SiSeS (P2₁/c), (100) facet by r2SCAN+rVV10 => surface formation energy 0.12 J m-2